Q: What does r2SCAN meta-GGA give for CuMnF5 (copper manganese fluoride) [#15]?
A: The volume of the conventional unit cell is 368.5 Å³ and the number of atoms in the cell is 28.

Q: What does DFT (PBEsol) give for CuGe3Se3Te [#123]?
A: The volume of the conventional unit cell is 167.7 Å³ and the number of atoms in the cell is 8.

Q: What does r2SCAN meta-GGA give for Na2Pd6Si (sodium palladium silicide) [#225]?
A: The volume of the conventional unit cell is 601.6 Å³ and the number of atoms in the cell is 36.

Task: estimate the DFT (PBE) result for BaNiSnTe4 (barium nickel tin telluride) [#82].
Answer: volume of the conventional unit cell 450.6 Å³, number of formula units Z 2 and volume per atom 32.18 Å³

Task: estimate the r2SCAN+SOC result for Pd6Si (palladium silicide) [#123].
Answer: volume of the conventional unit cell 105.5 Å³ and number of formula units Z 1

Q: What does r2SCAN meta-GGA give for V2H [C2/m]?
A: The volume of the conventional unit cell is 56.94 Å³ and the number of formula units Z is 2.

Task: estimate the SCAN result for wurtzite indium arsenide [#186].
Answer: volume of the conventional unit cell 113.0 Å³, number of atoms in the cell 4 and volume per atom 28.25 Å³

Q: What does MACE-MPA-0 (machine-learned potential) give for ZnY2O4 (zinc yttrium oxide) [#63]?
A: The volume of the conventional unit cell (Z = 4) is 383.0 Å³.

Task: estimate the r2SCAN meta-GGA result for Sc2Pt2Ga3Sn [Cm].
Answer: volume of the conventional unit cell 284.6 Å³, number of atoms in the cell 16 and volume per atom 17.79 Å³

Task: estimate the r2SCAN meta-GGA result for Ni4AlSi (nickel aluminum silicide) [#174].
Answer: volume of the conventional unit cell 197.8 Å³, number of formula units Z 3 and volume per atom 10.99 Å³

Q: What does r2SCAN meta-GGA give for intermetallic Sc3Co7Ga2 [#166]?
A: The volume of the conventional unit cell (hexagonal axes, 36 atoms) is 496.8 Å³.

Task: estimate the r2SCAN meta-GGA result for V2Ru3Ge2 (vanadium ruthenium germanide) [#160].
Answer: volume of the conventional unit cell (hexagonal axes) 303.7 Å³ and number of formula units Z 3

Q: What does DFT-LDA give for Ta5Mo [P4/mmm]?
A: The volume of the conventional unit cell is 101.2 Å³ and the number of formula units Z is 1.

Task: estimate the DFT (PBE) result for trivanadium tetrasulfide [#176].
Answer: volume of the conventional unit cell 232.2 Å³ and number of atoms in the cell 14

Task: estimate the r2SCAN meta-GGA result for GaBN2 [P3m1].
Answer: volume of the conventional unit cell 35.30 Å³, number of atoms in the cell 4 and volume per atom 8.826 Å³

Task: estimate the r2SCAN meta-GGA result for dicobalt carbide [#58].
Answer: volume of the conventional unit cell (6 atoms) 53.24 Å³ and volume per atom 8.873 Å³

Q: What does r2SCAN meta-GGA give for Hf2CuSi2 (hafnium copper silicide) [#12]?
A: The volume of the conventional unit cell is 315.6 Å³, the number of atoms in the cell is 20 and the volume per atom is 15.78 Å³.

Task: estimate the DFT-LDA result for B2 zirconium cobalt.
Answer: volume of the conventional unit cell 29.94 Å³ and number of atoms in the cell 2

Task: estimate the r2SCAN+rVV10 result for KIO [#63].
Answer: volume of the conventional unit cell 288.8 Å³ and number of atoms in the cell 12

Task: estimate the r2SCAN meta-GGA result for Ba3SnTa2O9 [P-3m1].
Answer: volume of the conventional unit cell 231.4 Å³ and number of formula units Z 1

Task: estimate the HSE06 hybrid DFT result for MnSnF6 (manganese tin fluoride) [#2].
Answer: volume of the conventional unit cell 129.7 Å³ and number of formula units Z 1

Task: estimate the DFT (PBEsol) result for rock-salt GaTe [Fm-3m].
Answer: volume of the conventional unit cell 194.9 Å³ and number of atoms in the cell 8

Task: estimate the DFT (PBEsol) result for intermetallic MoZnAl2 [#139].
Answer: volume of the conventional unit cell (8 atoms) 116.1 Å³ and volume per atom 14.51 Å³

Q: What does r2SCAN meta-GGA give for lithium barium fluoride [#194]?
A: The volume of the conventional unit cell is 126.7 Å³ and the number of formula units Z is 2.

Q: What does r2SCAN meta-GGA give for intermetallic CaLa2Ni4Ga2 [#12]?
A: The volume of the conventional unit cell (Z = 2) is 346.3 Å³ and the volume per atom is 19.24 Å³.

Task: estimate the r2SCAN+D3(BJ) result for SnGeN2 [#46].
Answer: volume of the conventional unit cell 219.6 Å³ and number of formula units Z 4

Q: What does PET-OMat-S (machine-learned potential) give for KLaZrTiO6 [#10]?
A: The volume of the conventional unit cell (10 atoms) is 132.8 Å³.

Q: What does r2SCAN meta-GGA give for rubidium indium molybdate [#164]?
A: The volume of the conventional unit cell is 225.6 Å³ and the number of formula units Z is 1.

Q: What does r2SCAN meta-GGA give for NiMoN2 [R3m]?
A: The volume of the conventional unit cell (hexagonal axes) is 113.0 Å³ and the number of atoms in the cell is 12.

Q: What does DFT (PBEsol) give for Zn2InSb2 (zinc indium antimonide) [#139]?
A: The volume of the conventional unit cell (Z = 2) is 237.0 Å³.

Task: estimate the DFT (PBEsol) result for Ca2CrO4 (calcium chromium oxide) [#139].
Answer: volume of the conventional unit cell 159.5 Å³, number of atoms in the cell 14 and volume per atom 11.39 Å³

Task: estimate the r2SCAN meta-GGA result for Na3TaNb2O6 (sodium tantalum niobium oxide) [#187].
Answer: volume of the conventional unit cell (Z = 1) 130.7 Å³ and volume per atom 10.89 Å³